First-principles data

| formula | symmetry | functional | remark | result |
|---|---|---|---|---|
| Ir1 Pt1 | Pm-3m | PW91 | - | cell volume 30.86 Å³; number of atoms in the cell 2; volume per atom 15.43 Å³ |
| Al2 N1 V3 | P4132 | PET-OMat-S (machine-learned potential) | - | cell volume (24 atoms) 291.2 Å³ |
| GaAl5As5Sb | P3m1 | mBEEF | - | cell volume 286.0 Å³; number of formula units Z 1; volume per atom 23.84 Å³ |
| W2Nb2Si3Ge | Pmm2 | vdW-DF | - | cell volume 131.9 Å³; number of formula units Z 1 |
| S5 Si2 | P-1 | r2SCAN+rVV10 | - | cell volume (28 atoms) 690.2 Å³ |
| Ba1 F1 Ge1 | R-3m | vdW-DF3-opt2 | - | cell volume (hexagonal axes) 430.0 Å³; number of formula units Z 6 |
| Si2 Ta2 Y1 | I4/mmm | r2SCAN | - | cell volume (Z = 2) 186.8 Å³ |
| Ca7 H4 N4 Sr1 | R3m | r2SCAN | - | cell volume (hexagonal axes) 791.1 Å³; number of formula units Z 3 |
| Nb1 Si8 V2 W1 | Pmmm | PBE | - | cell volume (Z = 1) 162.6 Å³ |
| Ga1 Nb5 Sb2 | I4/mcm | r2SCAN | - | cell volume 584.3 Å³; number of atoms in the cell 32 |
| Ca1 O3 Si1 | P21/c | r2SCAN+rVV10 | - | cell volume 484.8 Å³; number of atoms in the cell 40 |
| Nb2 Ru5 Ta2 Ti1 | P4/mmm | r2SCAN | - | cell volume 155.7 Å³; number of formula units Z 1; volume per atom 15.57 Å³ |
| Au1 Co3 O6 | P-1 | r2SCAN+U | - | cell volume 793.6 Å³; number of formula units Z 8 |
| TaMo3S4Se4 | P3m1 | GFN1-xTB (tight binding) | doubtful: it relaxed to a cell whose proportions differ from the given one's by over 8% | cell volume (Z = 1) 223.8 Å³ |
| Hf2SSe2Te | P3m1 | rev-vdW-DF2 | - | cell volume (6 atoms) 156.2 Å³ |
| InB2As3 | P3m1 | LDA | - | cell volume (6 atoms) 102.9 Å³ |